Compound	Space group	Case	Method	Result	measured
CaSn$_3$O(PO$_4$)$_3$	No. 11	-	r2SCAN	electrons per atom (filled shells, O 2p) 4.9; band centre from the Fermi level (filled shells, O 2p) -5.79 eV	-
Ni-Au-Sn compound NiAuSn$_4$	No. 123	-	PBEsol	bulk modulus 85 GPa	-
hafnium indium carbide Hf$_2$InC	No. 160	-	r2SCAN+rVV10	energy of formation -0.85 eV per atom	-
Sr2Cu2HfSe5	C2/m	-	HLE16	mean electron mass 0.65 electron masses	-
Ca-Co-Ni compound Ca$_2$Co$_2$Ni$_{15}$	No. 166	-	r2SCAN	quadrupole coupling size (Co) 44.6 MHz; highest NQR line (Co) 9.56 MHz	-
Ti$_4$Zn$_2$CN	No. 164	-	r2SCAN	unscreened plasma energy of free electrons 3.82 eV; least unscreened plasma energy over polarisations 1.99 eV; lowest plasmon 14.66 eV; sunlight absorbed by an opaque piece 46 %; daylight through a 10 nm film 30 %; width of hyperbolic range 0.00 eV	-
Y$_2$O$_2$S	No. 194	-	r2SCAN	calculated band gap 3.26 eV	Y2O2S (P-3m1): band gap 4.7 eV
TiCoIrAl	F-43m	-	r2SCAN	bulk modulus 210 GPa	-
BaPd2GaSn	P4/nmm	119Sn Mössbauer spectrum	r2SCAN	isomer shift against CaSnO3 or SnO2 (Sn) 1.93 mm/s; quadrupole splitting (Sn) -0.19 mm/s; field gradient Vzz (Sn) 2.27 ×10²¹ V/m²; field gradient's asymmetry (Sn) 0.00	-
LaYAs	I4/mmm	-	r2SCAN+rVV10	mean Bader basin volume (La) 25.1 Å³; mean Bader basin volume (Y) 18.1 Å³; mean Bader basin volume (As) 33.7 Å³	-
GaPS2Se2	No. 5	-	HSE06+BSE	binding energy of the lowest direct exciton 0.348 eV; refractive index at 589 nm with excitons 2.727	-
Ca8BiSb5	I-4	neutral Bi-on-Ca antisite (site 2 of 2), 28-atom cell	r2SCAN	density of states within about 0.4 eV of the Fermi level 0.535 states/eV per atom	-
cesium barium thorium sulfide Cs$_2$BaThS$_4$	No. 10	for T = 300 K	r2SCAN+rVV10	lattice thermal conductivity (a) 1.7 W/(m K); lattice thermal conductivity (b) 2.4 W/(m K); lattice thermal conductivity (c) 1.4 W/(m K)	-
Cd$_3$Zn$_3$S$_5$Se	No. 156	-	PBEsol	lowest optical phonon at the zone centre (negative if imaginary) 27.45 cm⁻¹	-
Hf3Ni2Ir	Cmmm	-	r2SCAN	absorption of a small sphere in water (400 to 700 nm) 16 μm²/μm³; absorption of a small sphere in water (700 to 1350 nm) 6.5 μm²/μm³	-
KInS2	C2	-	PBEsol	mean electron mass 0.36 electron masses	-
indium gallium zinc oxide InGaZnO$_4$	No. 10	H-H pair ($\mathrm{H_{i}}$–$\mathrm{H_{i}}$), chemically ordered alloy	HSE06	binding energy (positive if they attract) (Fermi level at the valence band's top) -0.26 eV; binding energy (positive if they attract) (Fermi level at mid-gap) -0.26 eV; binding energy (positive if they attract) (Fermi level at the conduction band's bottom) -0.26 eV; binding energy (positive if they attract) (between neutral defects) -0.26 eV	-
palladium chromium telluride PdCr$_2$Te$_4$	No. 141	-	LDA	density of states within about 0.4 eV of the Fermi level 0.536 states/eV per atom; spin polarisation near the Fermi level 21.66 %; largest spin moment on one atom 2.997 μB	-
Cu$_2$Ti$_3$Nb(PO$_4$)$_6$	No. 146	-	r2SCAN+U	nearest neighbours (P–O) 1.50 Å; nearest neighbours (Ti–O) 1.90 Å; nearest neighbours (Nb–O) 1.95 Å; nearest neighbours (Cu–O) 2.27 Å	-
Y-Au-Al compound YAu$_2$Al$_2$	No. 139	-	PBEsol	resistivity times mean free path, ρλ (along c) 12.68 10⁻¹⁶ Ω m²	-
BeSiAsP	No. 24	As vacancy, in the growth limit that most favours this defect	r2SCAN with HSE06 band edges	formation energy with Fermi level in mid gap 2.50 eV	-
scandium aluminum germanide ScAlGe	No. 139	-	PET-OMat-S (machine-learned potential)	shear modulus (Hill average) 46.13 GPa; Young's modulus (Hill average) 117.1 GPa; elastic constant C11 141.8 GPa; elastic constant C12 70.53 GPa; elastic constant C13 36.92 GPa; elastic constant C33 187.2 GPa	-
Ca-La-Cu-Au compound CaLaCuAu	No. 216	-	r2SCAN	energy of formation -0.48 eV per atom	-
strontium lanthanum copper oxide SrLa$_2$Cu$_2$O$_6$	No. 139	-	r2SCAN	mean spins with what they induce (Cu) 0.60 μB	-